Compound & Symmetry & System & Functional & Remark & Result \\
\hline
CaPd2Sb & Pnma & - & r²SCAN & - & Im ε_inter at ħω = 3 eV 11; Im ε_inter at ħω = 5 eV 5.4 \\
Ni3Ti-type ZrPd₃ & - & - & r²SCAN & - & a-axis plasma energy 2.8 eV; ωp (E ∥ c) 3.2 eV \\
LaYIr₂Al & Imm2, no. 44 & Ir-193 Mossbauer data & r²SCAN & - & iridium isomer shift referenced to metallic iridium 1.39 mm/s \\
BaMn₂Sn₂ & I4/mmm, no. 139 & - & LDA & - & DOS within ~0.2 eV of EF 0.457 states/eV per atom; highest spin magnetic moment among all atomic sites 3.268 μ_B \\
tungstenite (WS₂) & P6₃/mmc, no. 194 & H–Re complex (Hᵢ–Re_W) & r²SCAN & the donor level of Re_W is probably too deep & association energy for Re_W• + Hᵢ• → (Re_W-Hᵢ)•• (positive if bound) -0.40 eV; association energy for Re_W× + Hᵢ× → (Re_W-Hᵢ)× (positive if bound) 1.12 eV \\
ZnGa₂GeN₄ & I4̄2m, no. 121 & vacancy on the N sublattice & r2SCAN with HSE06 band edges & - & ZPL (h⁺ capture at q = 0) 2.61 eV; relaxation energy for hole capture in charge state 0 0.60 eV; mean phonon energy ħω for hole capture at q = 0 50 meV; HR factor S, lower limit (h⁺ capture, charge state 0) 12.0; classical activation barrier to radiationless hole capture at a centre of charge 0 1.68 eV; emission peak energy for radiative hole capture in charge state 0 2.01 eV \\
YZrRu₄ & F4̄3m, no. 216 & - & r²SCAN & - & B0 205 GPa \\
SrTeSe₃ & Pnma, no. 62 & - & r2SCAN+rVV10 shifted to the HSE06 gap & - & long-wavelength limit of the optical refractive index n∞ 4.59; optical dielectric constant 21.1; real part of the complex refractive index at 589 nm 4.37; birefringence Δn at long wavelengths 1.278; optical anisotropy Δn (589 nm) 0.725; lowest photon energy with direct absorption coefficient α_dir ≥ 1 μm⁻¹ 0.62 eV \\